Calculated properties

r2SCAN+rVV10 predicts that AlTe$_2$Tl (I4/mcm) has a volume of the unit cell of 495.5 Å³ and a number of formula units Z of 4.

DFT (PBEsol) predicts that Bi$_2$GeSeTe$_3$ (Imm2) has a unit-cell volume of 444.2 Å³ and a number of formula units Z of 2.

PET-MAD-S 1.6 (machine-learned potential) predicts that AgInZr$_2$ (P4/mmm) has a volume of the unit cell (4 atoms) of 83.12 Å³.

DFT (r2SCAN) predicts that TlBiS2 (R-3m) has a unit cell volume (hexagonal axes) of 327.6 Å³, a number of atoms in the cell of 12 and a volume per atom of 27.30 Å³.

DFT (PBE) predicts that NaCl-type LuS has a volume of the conventional unit cell (Z = 4) of 156.1 Å³ and a volume per atom of 19.51 Å³.

DFT (r2SCAN) gives AgCo3CuAl3 (P4mm) a unit cell volume (8 atoms) of 104.6 Å³ and a volume per atom of 13.07 Å³.

DFT (r2SCAN) predicts that L12 Cu$_3$Pt has a unit cell volume (Z = 1) of 50.00 Å³ and a volume per atom of 12.50 Å³.

r2SCAN+U gives Ca$_4$FeGa$_3$O$_{10}$ (P2$_1$/c) a volume of the unit cell (Z = 2) of 439.9 Å³.

hybrid DFT (HSE06) gives CGe$_5$Si$_2$ (Cmm2) a volume of the unit cell of 301.4 Å³ and a number of formula units Z of 2.

DFT (r2SCAN) predicts that As$_4$Fe$_4$KSr (P4/mmm) has a cell volume of 207.8 Å³ and a number of formula units Z of 1.

DFT (PBEsol) predicts that AuCuSn$_2$ (Pmma) has a volume of the unit cell (Z = 2) of 163.8 Å³.

DFT-LDA gives AlGaP2 (P3m1) a unit-cell volume (4 atoms) of 79.48 Å³.